Calculated properties

formula  space group  theory  E above hull [meV atom⁻¹]  crystal binding energy relative to isolated atoms [eV/atom]  N(EF) [per eV per atom]  band value of the electronic specific heat coefficient [mJ/(mol K²)]  crystal density [g/cc]
Ba2MgAl2  No. 12  DFT-r2SCAN  67  2.76  0.69  8.10  3.46